Computed values

At the the study of adsorption in HSE06 (starting from r²SCAN's structures) level, an α-diniobium carbide(211) slab in Pnma shows an adsorption energy of H by HSE06 of -1.486 eV.
At the the study of adsorption in HSE06 (starting from r²SCAN's structures) level, a Ti4GaN2(130) slab in Cmcm shows an adsorption energy of H by HSE06 of -1.24 eV, an adsorption energy of N by HSE06 of -2.25 eV and an adsorption energy of H less that of N by HSE06 of 1.01 eV.